When AgPd2AuIn2 (No. 156) is calculated with GGA-PBEsol, the unit cell volume is 102.3 Å³, the number of atoms in the cell is 6 and the volume per atom is 17.05 Å³.
When O3-NaTiO2 is calculated with GGA-PBEsol, the unit cell volume (hexagonal axes) is 124.5 Å³ and the number of formula units Z is 3.
We ran r²SCAN on inverse perovskite Sr3GeO (No. 62) and found that its unit cell volume is 518.0 Å³, its number of atoms in the cell is 20 and its volume per atom is 25.90 Å³.
We ran GGA-PBE on MoZrCN (No. 123) and found that its unit cell volume (Z = 1) is 45.25 Å³ and its volume per atom is 11.31 Å³.
When CsRbOsO4 (No. 82) is calculated with HSE, the unit cell volume is 389.3 Å³ and the number of formula units Z is 2.
We ran HSE06+D3 on LiNb3O8 (No. 14) and found that its unit cell volume (Z = 4) is 530.9 Å³.
When Pd2CuAl3 (P4/mmm) is calculated with HSE, the unit cell volume (6 atoms) is 83.42 Å³ and the volume per atom is 13.90 Å³.
We ran HISS on TiNiIrSn (No. 119) and found that its unit cell volume is 120.1 Å³ and its number of formula units Z is 2.
We ran r2SCAN+D3(BJ)-ATM on CsCl-type ThSb and found that its unit cell volume (Z = 1) is 56.97 Å³ and its volume per atom is 28.48 Å³.
We ran GGA-PBEsol on Li2SiS3 (No. 9) and found that its unit cell volume is 464.7 Å³ and its number of formula units Z is 4.
We ran r²SCAN on LaPt (No. 194) and found that its unit cell volume is 106.5 Å³, its number of formula units Z is 2 and its volume per atom is 26.62 Å³.
We ran r²SCAN on Pt3B (No. 12) and found that its unit cell volume is 221.1 Å³ and its number of atoms in the cell is 16.